Within PBEsol+DMFT, L12 VPd3 is found to have a linear specific heat coefficient γ of 74.08 mJ/(mol K²).
MnP-type VS (uniaxial [100] strain of -0.8%) was studied in PBEsol+DMFT, where its linear specific heat coefficient γ equals 7.406 mJ/(mol K²).
Within PBEsol+DMFT, intermetallic V2Fe3Al(101) (#123) (10.8 Å slab) is found to have a linear specific heat coefficient γ of 31.824 mJ/(mol K²).
Within PBEsol+DMFT, Ta2FeCoPd4 (Cmmm) is found to have a linear specific heat coefficient γ of 89.12 mJ/(mol K²).
intermetallic CrIr7 (#225) (+1.5% (111) biaxial strain) was studied in PBEsol+DMFT, where its linear specific heat coefficient γ equals 33.640 mJ/(mol K²).
rock-salt VC was studied in PBEsol+DMFT, where its linear specific heat coefficient γ equals 3.094 mJ/(mol K²). In the lab, VC (Fm-3m) shows a Sommerfeld coefficient of 3.14 mJ/(mol K²) (nearly stoichiometric, composition closest to 1:1).
Within PBEsol+DMFT, 1T-NbS2 (#164) is found to have a linear specific heat coefficient γ of 5.280 mJ/(mol K²). As measured, NbS2 (2H, P63/mmc) has a Sommerfeld coefficient of 18 mJ/(mol K²) (approximate value).
Co2Si2Ge (#164) was studied in PBEsol+DMFT, where its linear specific heat coefficient γ equals 4.945 mJ/(mol K²).